compound; space group; case; functional; surface ionisation energy [eV]
rubidium cadmium bromide (Rb4CdBr6); R-3c, No. 167; (11-20) surface; r2SCAN meta-GGA; 5.93
BaGdZn3GaO7 (10-10) surface; P63mc, No. 186; a half layer of O termination above BaGdZn, from the bulk band edges; HSE06 hybrid DFT; 6.28
AgBiP2S6 (1 0 -1) surface; P-1, No. 2; S termination above S, S, S and AgBi, from the bulk band edges; r2SCAN+rVV10; 5.94
MgPb2SSe2 (0 1 0) surface; Imm2, No. 44; film thickness 8.8 Å; HISS; 4.68
P2Te3O11 (1 0 0) surface; P21/c, No. 14; -; r2SCAN meta-GGA; 8.33
CuAsSe; Pnma; (100) surface; r2SCAN meta-GGA; 4.46
Ruddlesden-Popper Sr2TiO4 (0 0 1) surface; -; -; r2SCAN meta-GGA; 4.18
PtAs2; Pa-3; (100) surface, ending in As over Pt, from the bulk band edges; HSE06 hybrid DFT; 5.51
Hg2Cd2ZnSe5; C2; (10-1) surface; r2SCAN+rVV10; 5.59
alpha-NaVO3; C2/c; (110) surface; r2SCAN meta-GGA; 7.22
cesium rubidium lutetium telluride (CsRb2LuTe3); C2/m, No. 12; (1 1 -1) surface; r2SCAN meta-GGA; 4.08
potassium tungsten oxide (K2WO4); C2/m, No. 12; (2 0 -1) surface; r2SCAN meta-GGA; 5.13
Ca2P2S6 (0 1 1) surface; P21/c, No. 14; CaS termination above 4 S, from the bulk band edges; r2SCAN meta-GGA; 6.10
CsO2Cl (1 0 0) surface; Cmcm, No. 63; film thickness 9.7 Å; DFT (PBEsol); 4.73
GaAl(BO3)2; R-3; (10-14) surface, ending in 2 O over GaAlB2O2, from the bulk band edges; HSE06 hybrid DFT; 9.27
In6IrO12; R-3; (21-34) surface, ending in O over In6IrO10, from the bulk band edges; r2SCAN meta-GGA; 6.31